DFT results

DFT-r2SCAN predicts that BaGe (Cmcm, orthorhombic) has a shear elastic modulus of 20 GPa and an E of 50 GPa.
DFT-r2SCAN predicts that ScCoC2 (P4/nmm, tetragonal) has an imaginary dielectric function ε_2 (interband only) at 0.5 eV of 27, an imaginary dielectric function ε_2 (interband only) at 0.75 eV of 41, an imaginary dielectric function ε_2 (interband only) at 1 eV of 30, an imaginary dielectric function ε_2 (interband only) at 1.25 eV of 32, an imaginary dielectric function ε_2 (interband only) at 1.5 eV of 29 and an imaginary dielectric function ε_2 (interband only) at 2 eV of 18.
DFT-r2SCAN gives Y6Fe2Bi (Immm, orthorhombic) a plasma frequency ω_p of 1.42 eV, an rms Fermi velocity ⟨v_F²⟩^(1/2) of 1.76 ×10⁵ m/s, a bulk resistivity × electron mean free path of 48.4 ×10⁻¹⁶ Ω m², a minimum plasma frequency of 1.06 eV, a plasma frequency along the direction where it is highest of 1.76 eV and a ρλ product along the best axis of 32.9 ×10⁻¹⁶ Ω m².
SOGGA predicts that Cd5SSe4 (I-4m2, tetragonal) has a volume of 27.2 Å³ per atom.
r2SCAN+U and HSE06 gives Mg2SnVO6 (P1, triclinic) a total (electronic + ionic) dielectric constant of 16.7.
DFT-r2SCAN predicts that Sr2InF7 (P21/c, monoclinic) has an electron Fröhlich coupling constant of 4.20, a binding energy of the electron polaron of 201 meV, an electron polaron effective mass of 1.7 m0 and an effective LO phonon energy ħω_LO of 45 meV.
DFT-r2SCAN gives BeSnN2 (Pna21) a calculated smallest direct gap of 1.80 eV and a calculated band gap including spin-orbit coupling of 1.80 eV.
r2SCAN with HSE06 band edges gives TaNi2Ga on a F-terminated diamond(111) substrate (remark: this method failed its lab check) an n-type SBH of 1.13 eV and a p-type SBH of 4.17 eV.